First-principles data

| Crystal | Symmetry | Method | Result | experiment |
|---|---|---|---|---|
| Y4MgZnAl2 | R-3m | r²SCAN | energy above hull (E_hull) 0.0 meV per atom; cohesion energy 3.74 eV per atom; total density of states (TDOS) at E_F 0.57 per eV per atom; band-structure Sommerfeld coefficient γ_band 10.64 mJ/(mol K²); theoretical density 4.31 g/cm^3 | - |
| TaNb2V | P4/mmm | r²SCAN | energy above hull (E_hull) 79 meV per atom; cohesion energy 6.35 eV per atom; total density of states (TDOS) at E_F 1.30 per eV per atom; band-structure Sommerfeld coefficient γ_band 12.20 mJ/(mol K²); theoretical density 10.08 g/cm^3; formation energy per atom including spin-orbit coupling 0.024 eV per atom | - |
| cubic Co16 Mg6 Si7 | Fm-3m, no. 225 | r²SCAN | energy above hull (E_hull) 6 meV per atom; cohesion energy 4.34 eV per atom; total density of states (TDOS) at E_F 0.62 per eV per atom; band-structure Sommerfeld coefficient γ_band 42.0 mJ/(mol K²); theoretical density 6.02 g/cm^3 | - |
| cubic Fe4 Ru1 Ta1 | F-43m, no. 216 | r²SCAN | energy above hull (E_hull) 80 meV per atom; cohesion energy 5.55 eV per atom; total density of states (TDOS) at E_F 0.77 per eV per atom; band-structure Sommerfeld coefficient γ_band 10.86 mJ/(mol K²); theoretical density 10.72 g/cm^3; formation energy per atom including spin-orbit coupling -0.065 eV per atom | - |
| Y4Ni3Ge12 | Pmm2 | r²SCAN | energy above hull (E_hull) 13 meV per atom; cohesion energy 4.63 eV per atom; total density of states (TDOS) at E_F 0.26 per eV per atom; band-structure Sommerfeld coefficient γ_band 11.6 mJ/(mol K²); theoretical density 6.64 g/cm^3 | - |
| monoclinic Ir1 Pt1 Se4 | P2/m, no. 10 | r2SCAN+rVV10 | energy above hull (E_hull) 20 meV per atom; cohesion energy 4.50 eV per atom; total density of states (TDOS) at E_F 0.25 per eV per atom; band-structure Sommerfeld coefficient γ_band 3.60 mJ/(mol K²); theoretical density 9.68 g/cm^3; formation energy per atom including spin-orbit coupling -0.407 eV per atom | - |
| cubic Fe2 W1 | Fd-3m, no. 227 | r²SCAN | energy above hull (E_hull) 141 meV per atom; cohesion energy 5.62 eV per atom; total density of states (TDOS) at E_F 0.94 per eV per atom; band-structure Sommerfeld coefficient γ_band 6.63 mJ/(mol K²); theoretical density 12.76 g/cm^3; formation energy per atom including spin-orbit coupling 0.148 eV per atom | - |
| orthorhombic Ge1 N2 Zr4 | Cmcm, no. 63 | r²SCAN | energy above hull (E_hull) 71 meV per atom; cohesion energy 6.59 eV per atom; total density of states (TDOS) at E_F 0.40 per eV per atom; band-structure Sommerfeld coefficient γ_band 6.65 mJ/(mol K²); theoretical density 7.09 g/cm^3 | - |
| monoclinic Bi2 Rh3 Te2 | P2_1/c, no. 14 | r²SCAN | energy above hull (E_hull) 64 meV per atom; cohesion energy 3.93 eV per atom; total density of states (TDOS) at E_F 0.76 per eV per atom; band-structure Sommerfeld coefficient γ_band 12.53 mJ/(mol K²); theoretical density 10.23 g/cm^3; formation energy per atom including spin-orbit coupling -0.264 eV per atom | - |
| orthorhombic Fe3 Sn1 | Pmmn, no. 59 | r²SCAN | energy above hull (E_hull) 115 meV per atom; cohesion energy 4.20 eV per atom; total density of states (TDOS) at E_F 0.49 per eV per atom; band-structure Sommerfeld coefficient γ_band 4.64 mJ/(mol K²); theoretical density 8.40 g/cm^3; formation energy per atom including spin-orbit coupling 0.115 eV per atom | - |
| monoclinic As3 Cu1 Ge2 | Cc, no. 9 | r²SCAN | energy above hull (E_hull) 0.0 meV per atom; cohesion energy 3.44 eV per atom; total density of states (TDOS) at E_F 0.03 per eV per atom; band-structure Sommerfeld coefficient γ_band 0.42 mJ/(mol K²); theoretical density 5.46 g/cm^3 | - |
| orthorhombic Hf2 Ir1 Zr1 | Cmcm, no. 63 | r²SCAN | energy above hull (E_hull) 80 meV per atom; cohesion energy 6.92 eV per atom; total density of states (TDOS) at E_F 1.23 per eV per atom; band-structure Sommerfeld coefficient γ_band 11.56 mJ/(mol K²); theoretical density 12.8 g/cm^3; formation energy per atom including spin-orbit coupling -0.543 eV per atom | - |
| Ca3AgAu | Pm | r²SCAN | energy above hull (E_hull) 100 meV per atom; cohesion energy 2.93 eV per atom; total density of states (TDOS) at E_F 0.57 per eV per atom; band-structure Sommerfeld coefficient γ_band 6.75 mJ/(mol K²); theoretical density 4.69 g/cm^3; formation energy per atom including spin-orbit coupling -0.423 eV per atom | - |
| tetragonal Al7 Cu2 Fe1 | P4/mnc, no. 128 | r²SCAN | energy above hull (E_hull) 9 meV per atom; cohesion energy 3.97 eV per atom; total density of states (TDOS) at E_F 0.24 per eV per atom; band-structure Sommerfeld coefficient γ_band 5.6 mJ/(mol K²); theoretical density 4.29 g/cm^3 | density 4.3 g/cm³ (tetragonal, β(FeCu)) |
| tetragonal La5 P1 S4 | I4/mmm, no. 139 | r2SCAN+rVV10 | energy above hull (E_hull) 10 meV per atom; cohesion energy 6.06 eV per atom; total density of states (TDOS) at E_F 0.46 per eV per atom; band-structure Sommerfeld coefficient γ_band 10.8 mJ/(mol K²); theoretical density 5.51 g/cm^3 | - |
| orthorhombic Al4 Ni1 Tb1 | Cmcm, no. 63 | r²SCAN | energy above hull (E_hull) 0.0 meV per atom; total density of states (TDOS) at E_F 0.33 per eV per atom; band-structure Sommerfeld coefficient γ_band 4.62 mJ/(mol K²); theoretical density 5.28 g/cm^3 | - |
| hexagonal Au3 Hf3 Ir2 | P-62m, no. 189 | r²SCAN | energy above hull (E_hull) 19 meV per atom; cohesion energy 6.21 eV per atom; total density of states (TDOS) at E_F 0.47 per eV per atom; band-structure Sommerfeld coefficient γ_band 8.88 mJ/(mol K²); theoretical density 17.17 g/cm^3; formation energy per atom including spin-orbit coupling -0.772 eV per atom | - |
| EuZn2Ge2 | P4/nmm | r²SCAN | energy above hull (E_hull) 0.0 meV per atom; cohesion energy 3.03 eV per atom; total density of states (TDOS) at E_F 0.29 per eV per atom; band-structure Sommerfeld coefficient γ_band 3.40 mJ/(mol K²); theoretical density 7.29 g/cm^3 | - |
| orthorhombic In1 Sc1 Zn2 | Amm2, no. 38 | r²SCAN | energy above hull (E_hull) 77 meV per atom; cohesion energy 2.65 eV per atom; total density of states (TDOS) at E_F 0.35 per eV per atom; band-structure Sommerfeld coefficient γ_band 3.24 mJ/(mol K²); theoretical density 6.56 g/cm^3 | - |
| ScMn3Rh4 | Im-3m | r²SCAN | energy above hull (E_hull) 0.0 meV per atom; cohesion energy 5.05 eV per atom; total density of states (TDOS) at E_F 0.66 per eV per atom; band-structure Sommerfeld coefficient γ_band 12.48 mJ/(mol K²); theoretical density 8.90 g/cm^3 | - |
| cubic Laves phase MgZn2 | - | r²SCAN | energy above hull (E_hull) 10 meV per atom; cohesion energy 1.71 eV per atom; total density of states (TDOS) at E_F 0.18 per eV per atom; band-structure Sommerfeld coefficient γ_band 1.29 mJ/(mol K²); theoretical density 5.34 g/cm^3 | MgZn2 (η', distorted Ni2In (B8_2) type, P21/m): density 4.34 g/cm³ (density from lattice constants, precipitate in Al-Zn-Mg alloy, electron diffraction) |
| HfCoNiZn | F-43m | r²SCAN | energy above hull (E_hull) 0.0 meV per atom; cohesion energy 4.66 eV per atom; total density of states (TDOS) at E_F 0.37 per eV per atom; band-structure Sommerfeld coefficient γ_band 3.48 mJ/(mol K²); theoretical density 11.02 g/cm^3; formation energy per atom including spin-orbit coupling -0.357 eV per atom | - |
| orthorhombic Co2 Ir1 Pt3 | Cmmm, no. 65 | r²SCAN | energy above hull (E_hull) 79 meV per atom; cohesion energy 5.65 eV per atom; total density of states (TDOS) at E_F 0.79 per eV per atom; band-structure Sommerfeld coefficient γ_band 11.16 mJ/(mol K²); theoretical density 17.81 g/cm^3; formation energy per atom including spin-orbit coupling -0.039 eV per atom | - |
| tetragonal Rh1 Sc2 Si2 | P4/mbm, no. 127 | r²SCAN | energy above hull (E_hull) 20 meV per atom; cohesion energy 5.61 eV per atom; total density of states (TDOS) at E_F 0.57 per eV per atom; band-structure Sommerfeld coefficient γ_band 6.70 mJ/(mol K²); theoretical density 4.99 g/cm^3 | - |
| orthorhombic Ca1 Mg1 Zn10 | Pmmm, no. 47 | r²SCAN | energy above hull (E_hull) 62 meV per atom; cohesion energy 1.69 eV per atom; total density of states (TDOS) at E_F 0.28 per eV per atom; band-structure Sommerfeld coefficient γ_band 7.8 mJ/(mol K²); theoretical density 6.03 g/cm^3 | - |
| Y3Sb2As | I4/mmm | r2SCAN+rVV10 | energy above hull (E_hull) 34 meV per atom; cohesion energy 5.13 eV per atom; total density of states (TDOS) at E_F 0.11 per eV per atom; band-structure Sommerfeld coefficient γ_band 1.50 mJ/(mol K²); theoretical density 5.81 g/cm^3; formation energy per atom including spin-orbit coupling -1.514 eV per atom | - |
| SrPtZnAl2 | I4mm | r²SCAN | energy above hull (E_hull) 63 meV per atom; cohesion energy 3.92 eV per atom; total density of states (TDOS) at E_F 0.54 per eV per atom; band-structure Sommerfeld coefficient γ_band 6.35 mJ/(mol K²); theoretical density 6.59 g/cm^3; formation energy per atom including spin-orbit coupling -0.681 eV per atom | - |
| orthorhombic La2 Ni2 Sn1 | Cmmm, no. 65 | r²SCAN | energy above hull (E_hull) 58 meV per atom; cohesion energy 4.60 eV per atom; total density of states (TDOS) at E_F 0.75 per eV per atom; band-structure Sommerfeld coefficient γ_band 8.90 mJ/(mol K²); theoretical density 7.45 g/cm^3; formation energy per atom including spin-orbit coupling -0.521 eV per atom | - |
| monoclinic As2 In1 K2 | C2/m, no. 12 | r2SCAN+rVV10 | energy above hull (E_hull) 58 meV per atom; cohesion energy 2.66 eV per atom; total density of states (TDOS) at E_F 0.17 per eV per atom; band-structure Sommerfeld coefficient γ_band 2.05 mJ/(mol K²); theoretical density 3.85 g/cm^3 | - |
| rhombohedral C1 Ga1 Hf2 | R-3m, no. 166 | r²SCAN | energy above hull (E_hull) 43 meV per atom; cohesion energy 6.62 eV per atom; total density of states (TDOS) at E_F 0.25 per eV per atom; band-structure Sommerfeld coefficient γ_band 2.40 mJ/(mol K²); theoretical density 11.3 g/cm^3; formation energy per atom including spin-orbit coupling -0.825 eV per atom | - |
| tetragonal Cr1 Mo1 W2 | P4/mmm, no. 123 | r²SCAN | energy above hull (E_hull) 109 meV per atom; cohesion energy 6.16 eV per atom; total density of states (TDOS) at E_F 0.51 per eV per atom; band-structure Sommerfeld coefficient γ_band 4.84 mJ/(mol K²); theoretical density 14.51 g/cm^3; formation energy per atom including spin-orbit coupling 0.112 eV per atom | - |
| orthorhombic Ag3 Au8 In2 | Cmmm, no. 65 | r²SCAN | energy above hull (E_hull) 52 meV per atom; cohesion energy 3.22 eV per atom; total density of states (TDOS) at E_F 0.29 per eV per atom; band-structure Sommerfeld coefficient γ_band 9.0 mJ/(mol K²); theoretical density 13.57 g/cm^3; formation energy per atom including spin-orbit coupling -0.084 eV per atom | - |